Simulation summary

Q: What does OFR2 give for BeCdSe2 in Pmc21, #26?
A: The volume of the conventional unit cell is 176.6 Å³, the number of formula units Z is 2 and the volume per atom is 22.07 Å³.

Task: estimate the SevenNet-l3i5 (machine-learned potential) result for PdNiSb4 in P4/mmm, #123.
Answer: volume of the conventional unit cell 139.5 Å³ and number of atoms in the cell 6

Q: What does r2SCAN+U give for CrTiO4 in Pmn21, #31?
A: The volume of the conventional unit cell (Z = 2) is 119.9 Å³ and the volume per atom is 9.990 Å³.

Q: What does r²SCAN give for LaCuTe2 in I-42d, #122?
A: The volume of the conventional unit cell (Z = 4) is 456.8 Å³.

Task: estimate the r2SCAN+rVV10 result for Hg4Te3S in Pmn21, #31.
Answer: volume of the conventional unit cell 516.0 Å³ and number of formula units Z 2

Task: estimate the MACE-MPA-0 (machine-learned potential) result for Li2CoTiO4 in P-1, #2.
Answer: volume of the conventional unit cell (16 atoms) 147.6 Å³

Task: estimate the PBEsol result for Ba4PbTe5 in I4/mmm, #139.
Answer: volume of the conventional unit cell 804.7 Å³, number of formula units Z 2 and volume per atom 40.24 Å³

Q: What does r²SCAN give for Hf2Ta2Pd in I4/mmm, #139?
A: The volume of the conventional unit cell is 186.5 Å³, the number of formula units Z is 2 and the volume per atom is 18.65 Å³.

Q: What does PBE give for Rb4Au7Sn2 in R-3m, #166?
A: The volume of the conventional unit cell (hexagonal axes) is 1237 Å³ and the number of formula units Z is 3.

Task: estimate the PBEsol result for zirconia (ZrO2) in Pbcn, #60.
Answer: volume of the conventional unit cell (12 atoms) 146.8 Å³

Task: estimate the r²SCAN result for CrRh2 in Pnma, #62.
Answer: volume of the conventional unit cell (Z = 4) 155.0 Å³

Task: estimate the PET-OMat-S+D3(BJ) (machine-learned potential) result for CsRbSiBrI5 in Imm2, #44.
Answer: volume of the conventional unit cell 702.6 Å³, number of atoms in the cell 18 and volume per atom 39.03 Å³

Task: estimate the r²SCAN result for MgGa2N2 in R-3m.
Answer: volume of the conventional unit cell (hexagonal axes, 15 atoms) 174.3 Å³

Q: What does r2SCAN+rVV10 give for Mg5Be7As8 in P-42m?
A: The volume of the conventional unit cell (Z = 1) is 371.0 Å³.

Task: estimate the PBEsol result for V2WMo2 in R-3m, #166.
Answer: volume of the conventional unit cell (hexagonal axes, 15 atoms) 215.8 Å³

Task: estimate the r2SCAN+D3(BJ) result for HfTiVSe6 in P3m1, #156.
Answer: volume of the conventional unit cell 201.4 Å³ and number of formula units Z 1

Q: What does MACE-MPA-0 (machine-learned potential) give for Nb4CN3 in Fmm2, #42?
A: The volume of the conventional unit cell is 354.7 Å³ and the number of formula units Z is 4.

Q: What does PBEsol give for HfTiZr2Ta4Ge4 in P4mm, #99?
A: The volume of the conventional unit cell is 213.7 Å³ and the number of atoms in the cell is 12.

Task: estimate the Stillinger-Weber (force field) result for Zn3CdSSeTe2 in Cm.
Answer: volume of the conventional unit cell 417.0 Å³ and number of formula units Z 2

Q: What does r²SCAN give for Cs2InAlH6 in C2/m, #12?
A: The volume of the conventional unit cell is 894.0 Å³ and the number of atoms in the cell is 40.

Q: What does r2SCAN+rVV10 give for BiScSe2 in R-3m, #166?
A: The volume of the conventional unit cell (hexagonal axes, Z = 3) is 326.4 Å³ and the volume per atom is 27.20 Å³.

Task: estimate the PET-OMat-S (machine-learned potential) result for La3RuTe in C2/m, #12.
Answer: volume of the conventional unit cell 611.2 Å³ and number of atoms in the cell 20

Q: What does PET-OMat-S (machine-learned potential) give for BaPbSr2Hf2S8 in Amm2, #38?
A: The volume of the conventional unit cell is 743.7 Å³, the number of formula units Z is 2 and the volume per atom is 26.56 Å³.

Task: estimate the PBEsol result for CrAl2 in P6/mmm, #191.
Answer: volume of the conventional unit cell (3 atoms) 40.42 Å³